DFT results

We ran r2SCAN on tetragonal Ca₃ZnO₄ [P4/mmm, tetragonal] and found that its distance to the next valence band is 0.02 eV.

When monoclinic Ba₂Mg₂Sb₃ [C2/m, monoclinic] is calculated with r²SCAN+SOC (remark: The undoped crystal's own electrons and holes change the coefficient by 10 μV/K or more up to 10¹⁸ per cm³ at 600 K and up to 10¹⁹ at 900 K, and the second set's often at heavier doping and lower temperature too. Those values hang on the gap, and on giving electrons and holes the same relaxation time. r2SCAN usually makes a gap too narrow. HSE06 gives these bands a gap of 0.68 eV), the undoped Seebeck coefficient (third, 300 K) is 50 μV/K and the undoped Seebeck coefficient (third, 600 K) is -20 μV/K.

When hexagonal LiMgGa₄ [P-6m2, hexagonal] is calculated with r2SCAN, the interband ε2 (0.5 eV) is 13, the interband ε2 (0.75 eV) is 5.7, the interband ε2 (1 eV) is 4.4, the interband ε2 (1.25 eV) is 20, the interband ε2 (1.5 eV) is 21 and the interband ε2 (2 eV) is 23.

We ran r²SCAN+SOC on rhombohedral cesium germanium bromide [R3m, rhombohedral] and found that its undoped Seebeck coefficient with scattering by density of states (600 K) is 838 μV/K and its undoped Seebeck coefficient with scattering by density of states (900 K) is 606 μV/K.

When cubic RhPdZnSn [F-43m, cubic] is calculated with r2SCAN, the mean Bader charge (Rh) is -0.69 e, the mean Bader charge (Pd) is -0.53 e, the mean Bader charge (Zn) is 0.50 e and the mean Bader charge (Sn) is 0.71 e.

When cubic EuGd₂O₄ [Fd-3m, cubic] is calculated with r2SCAN, the electrons per atom (filled shells, Eu 5d) is 0.9, the band centre from the valence band top (filled shells, Eu 5d) is -5.11 eV, the electrons per atom (filled shells, Eu 4f) is 6.9, the band centre from the valence band top (filled shells, Eu 4f) is -0.10 eV, the electrons per atom (filled shells, Gd 5d) is 1.2 and the band centre from the valence band top (filled shells, Gd 5d) is -5.43 eV.

When conduction-band electrons in monoclinic Ga₃AsS₃ [Cm, monoclinic] is calculated with HSE06+SOC, the Seebeck coefficient at 600 K (doping 1e+18 per cm³) is -413 μV/K, the Seebeck coefficient at 600 K (doping 1e+19 per cm³) is -232 μV/K and the Seebeck coefficient at 600 K (doping 1e+20 per cm³) is -114 μV/K.

When trigonal Mg₇Au₂Ga [P3m1, trigonal] is calculated with r2SCAN, the field gradient Vzz (Ga) is 3.93 ×10²¹ V/m², the field gradient's asymmetry (Ga) is 0.00, the quadrupole coupling size (Ga) is 16.3 MHz and the highest NQR line (Ga) is 8.13 MHz.

When orthorhombic CaMg₁₄VO₁₆ [Pmmm, orthorhombic] is calculated with HSE06, the calculated band gap is 2.76 eV.

When Pd12PtSn3 [P4/mmm] is calculated with r2SCAN, the electrons per atom (filled shells, Pd 4d) is 9.3, the band centre from the Fermi level (filled shells, Pd 4d) is -2.72 eV, the electrons per atom (filled shells, Pt 5d) is 9.0, the band centre from the Fermi level (filled shells, Pt 5d) is -2.63 eV, the electrons per atom (filled shells, Sn 5s) is 1.4 and the band centre from the Fermi level (filled shells, Sn 5s) is -7.86 eV.

When tetragonal CoPtPdCu [P4mm, tetragonal] (parallel spins) is calculated with r2SCAN, the volume is 13.3 Å³/atom.

When YTi2Ge2 [I4/mmm] is calculated with r2SCAN, the mean spins with what they induce (Ti) is 0.90 μB.

We ran r²SCAN with HSE06's shift on a-In₀.₁₁Ge₀.₂₅Si₀.₀₅Se₀.₅₉ (remark: a learned potential made the glass) and found that its refractive index at 1550 nm is 2.776.

We ran r²SCAN+U+rVV10 on CoS2O6F2 [P-3] and found that its electrons per atom (filled shells, Co 3d) is 7.2, its band centre from the valence band top (filled shells, Co 3d) is -2.20 eV, its electrons per atom (filled shells, S 3p) is 1.3, its band centre from the valence band top (filled shells, S 3p) is -7.06 eV, its electrons per atom (filled shells, O 2p) is 4.9 and its band centre from the valence band top (filled shells, O 2p) is -3.73 eV.

We ran r²SCAN+rVV10 on cubic Cs₂EuSnCl₆ [Fm-3m, cubic] and found that its other spins edge below the valence band top is 2.63 eV and its other spins edge above the conduction band bottom is 0.20 eV.

When monoclinic Cs₃BSe₃O₁₂ [P2₁/c, monoclinic] is calculated with r2SCAN, the mean Bader basin volume (Cs) is 36.8 Å³, the mean Bader basin volume (B) is 1.2 Å³, the mean Bader basin volume (Se) is 8.6 Å³ and the mean Bader basin volume (O) is 17.6 Å³.